Computed values

SrPtP2 [P2/m] was studied in r²SCAN, where its resistivity times mean free path along worst axis equals 156 ×10⁻¹⁶ Ω m².
Within r²SCAN, Ba$_{2}$Rh$_{3}$Ge [R$\bar{3}$m] is found to have a unscreened plasma energy of free electrons of 3.83 eV, a least unscreened plasma energy over polarisations of 3.70 eV, a lowest plasmon of 11.75 eV, a plasmonic quality −ε1/ε2 at 633 nm of 0.07, a sunlight absorbed by an opaque piece of 46 % and a daylight through a 10 nm film of 27 %.
Within HSE, FrNb(PO$_{4}$)$_{2}$ [C2/m] is found to have a computed band gap of 4.22 eV.
Within r²SCAN, GaAlTeO6 [P42nm] is found to have an electron Frohlich coupling of 1.31, an electron polaron binding of 112 meV, an electron polaron mass of 0.45 m_e, a hole Frohlich coupling of 2.62, a hole polaron binding of 229 meV and a hole polaron mass of 2.4 m_e.
YCuP2Te6 [P-31c] was studied in r2SCAN+D3(BJ), where its formation energy equals -0.31 eV/atom.
Within GGA-PBEsol, Y2Fe3CoGe4 [C222] is found to have a net magnetic moment of 0.07 μB/atom.
Cd2OTe [I-42d] (at 300 K) was studied in r²SCAN, where its median free path (heat carriers) equals 47 nm, its median speed (heat carriers) equals 1.5 km/s and its median lifetime (heat carriers) equals 28 ps.
Vanadium at the Dy position in Dy$_{2}$OS$_{2}$ [P2$_{1}$/c] (4e site, x = 0.08, y = 0.14, z = 0.32, in the growth limit that most favours the defect) was studied in r2SCAN with HSE06 band edges, where its formation energy with Fermi level in mid gap equals 1.36 eV.
Within r²SCAN, FeNi3 [P63/mmc] is found to have a highest phonon frequency of 302 cm-1, a mean phonon frequency of 212 cm-1, a Debye temperature of the mean phonon frequency of 406 K, a widest phonon gap of 0 cm-1, a zero point energy of 39.4 meV/atom and an isochoric specific heat at 298 K of 0.393 J/(g K). In the lab, FeNi3 (phase not stated) shows a Debye temperature of 400 K (calorimetric, approximate value, specific heat).
Within r²SCAN, LiGa$_{3}$P$_{2}$Se$_{2}$ [Fmm2] is found to have a density of 4.17 g/cm³ and a cohesive energy of 3.41 eV/atom.
Within r2SCAN + SOC, electrons in barium pyroselenite [P2$_{1}$/c] is found to have a highest power factor over relaxation time (300 K) of 13 ×10¹⁰ W/(m K² s), a highest power factor over relaxation time (600 K) of 23 ×10¹⁰ W/(m K² s) and a highest power factor over relaxation time (900 K) of 29 ×10¹⁰ W/(m K² s).
Rb$_{2}$AcScS$_{4}$ [P2/m] was studied in r2SCAN + SOC, where its valence spin splitting equals 0.00 meV, its valence spin splitting coefficient α equals 0.00 eV Å, its conduction spin splitting equals 0.00 meV and its conduction spin splitting coefficient α equals 0.00 eV Å.
a film of V$_{8}$N(110) on Ba$_{2}$In$_{2}$O$_{5}$(100) was studied in r2SCAN+rVV10 (remark: this method failed a lab check: work of separation), where its work of separation equals 3.87 J/m².
BaBi$_{2}$Al$_{2}$O$_{7}$ [R32] was studied in r²SCAN, where its shear modulus equals 20.9 GPa, its Young's modulus equals 55.9 GPa, its Poisson ratio equals 0.34, its density equals 5.63 g/cm³, its hydrostatic bulk modulus equals 55.6 GPa and its universal anisotropy index equals 0.81.
Sr$_{3}$Ca$_{5}$ [P4mm] was studied in r²SCAN, where its volume equals 47.9 Å³/atom.
InAl$_{3}$Te$_{4}$ [P6$_{3}$mc] was studied in r2SCAN + SOC (remark: The undoped crystal's own electrons and holes change the coefficient by 10 μV/K or more up to 10¹⁸ per cm³ at 900 K, and the second set's often at heavier doping and lower temperature too. Those values hang on the gap, and on giving electrons and holes the same relaxation time. r2SCAN usually makes a gap too narrow. HSE06 gives these bands a gap of 1.27 eV), where its undoped conductivity over relaxation time (a, 900 K) equals 0.021 ×10¹⁸ per Ω m s.
S on N's site in Hf3O3N2 [Cmcm] was studied in r2SCAN with HSE06 band edges, where its transition level above valence band (+1/-1) equals 3.43 eV, its transition level above valence band (-1/-2) equals 4.13 eV and its transition level above valence band (-2/-3) equals 4.41 eV.
Holes in KSb$_{2}$ [C2/m] was studied in HSE06 + SOC, where its Seebeck coefficient at 300 K (doping 1e+18 per cm³) equals 600 μV/K, its Seebeck coefficient at 300 K (doping 1e+19 per cm³) equals 403 μV/K, its Seebeck coefficient at 300 K (doping 1e+20 per cm³) equals 209 μV/K and its Seebeck coefficient at 300 K (doping 1e+21 per cm³) equals 42 μV/K.
Within r2SCAN + SOC, Ca6As2PI3 [C2/m] is found to have a valence spin splitting of 0.00 meV, a valence spin splitting coefficient α of 0.00 eV Å, a conduction spin splitting of 0.00 meV and a conduction spin splitting coefficient α of 0.00 eV Å.
Within r2SCAN shifted to the HSE06 gap, Mn$_{2}$SnS$_{4}$ [Cmmm] is found to have a computed onset above band gap of 1.04 eV, an onset of direct absorption at 10 per μm of 3.38 eV, a direct absorption at 589 nm of 0.14 per μm and an efficiency of an ideal solar cell 0.5 μm thick by direct absorption of 8.0 %.
zinc platinocyanide [P4$_{2}$/mcm] was studied in r²SCAN, where its mean phonon frequency (Zn) equals 191 cm-1, its mean phonon frequency (Pt) equals 131 cm-1, its mean phonon frequency (C) equals 741 cm-1 and its mean phonon frequency (N) equals 571 cm-1.
Within r2SCAN+rVV10, amorphous (SiO$_{2}$)$_{0.57}$(CaO)$_{0.43}$ (remark: a learned potential made the glass) is found to have a harmonic heat capacity (100 K) of 0.294 J/(g K), a harmonic heat capacity (150 K) of 0.447 J/(g K), a harmonic heat capacity (200 K) of 0.566 J/(g K), a harmonic heat capacity (250 K) of 0.659 J/(g K), a harmonic heat capacity (300 K) of 0.733 J/(g K) and a harmonic heat capacity (400 K) of 0.841 J/(g K).
CsRbB$_{2}$Br$_{8}$ [P$\bar{3}$] was studied in r2SCAN+rVV10 shifted to the HSE06 gap, where its refractive index at 589 nm (across c) equals 1.78 and its refractive index at 589 nm (along c) equals 1.77.
Ca$_{5}$Sn$_{2}$ [Ibam] was studied in r²SCAN, where its field gradient Vzz (Sn) equals -3.75 ×10²¹ V/m² and its field gradient's asymmetry (Sn) equals 0.43.